{"compound": "Na3GaS3", "space_group": "P21/c", "method": "DFT-r2SCAN", "unit-cell volume [Å³]": 622.4, "number of atoms in the cell": 28}
{"compound": "HgSeTeZn", "space_group": "R3m, rhombohedral", "method": "DFT-PBEsol", "unit-cell volume (hexagonal axes) [Å³]": 346.4, "number of formula units Z": 3, "volume per atom [Å³]": 28.87}
{"compound": "BaSr3Ag4P2As2", "space_group": "Cm", "method": "DFT-r2SCAN", "unit-cell volume (24 atoms) [Å³]": 596.8, "volume per atom [Å³]": 24.87}
{"compound": "Ni3Mo2N4", "space_group": "R-3m", "method": "DFT-r2SCAN", "unit-cell volume (hexagonal axes) [Å³]": 335.1, "number of atoms in the cell": 27}
{"compound": "scheelite (calcium tungsten oxide)", "method": "PET-OMat-S+D3(BJ) (machine-learned potential)", "unit-cell volume [Å³]": 316.2, "number of atoms in the cell": 24}
{"compound": "As3Fe2Ta", "space_group": "Pmn21, orthorhombic", "method": "r2SCAN+rVV10", "unit-cell volume [Å³]": 725.3, "number of atoms in the cell": 48}
{"compound": "GaAl3P4", "space_group": "Cc", "method": "DFT-r2SCAN", "unit-cell volume [Å³]": 653.8, "number of formula units Z": 4, "volume per atom [Å³]": 20.43}
{"compound": "AlP2Sc", "space_group": "P-4m2, tetragonal", "method": "PET-MAD-S 1.6 (machine-learned potential)", "unit-cell volume [Å³]": 93.35, "number of atoms in the cell": 4}
{"compound": "perovskite EuNiO3", "space_group": "Pnma, orthorhombic", "method": "DFT-r2SCAN", "unit-cell volume (Z = 4) [Å³]": 214.6, "volume per atom [Å³]": 10.73}
{"compound": "Br6Ca2Sr", "space_group": "P-31m, trigonal", "method": "DFT-PBE", "unit-cell volume (9 atoms) [Å³]": 359.1, "volume per atom [Å³]": 39.90}
{"compound": "Ca6Co3O12V", "space_group": "C2, monoclinic", "method": "PBE+U", "unit-cell volume [Å³]": 506.4, "number of formula units Z": 2}
{"compound": "SbTeTi2", "space_group": "P-6m2, hexagonal", "method": "r2SCAN+rVV10", "unit-cell volume [Å³]": 88.16, "number of atoms in the cell": 4}
{"compound": "Cu3MnFeS4", "space_group": "I-42m", "method": "DFT-r2SCAN", "unit-cell volume (Z = 4) [Å³]": 628.2, "volume per atom [Å³]": 17.45}
{"compound": "FI3K2V", "space_group": "Immm, orthorhombic", "method": "DFT-PBEsol", "unit-cell volume [Å³]": 427.2, "number of formula units Z": 2}
{"compound": "CsLiGeF6", "space_group": "P312", "method": "r2SCAN+D3(BJ)-ATM", "unit-cell volume [Å³]": 148.3, "number of formula units Z": 1}
{"compound": "YPt2B2C", "space_group": "I4/mmm", "method": "DFT-r2SCAN", "unit-cell volume (12 atoms) [Å³]": 154.1}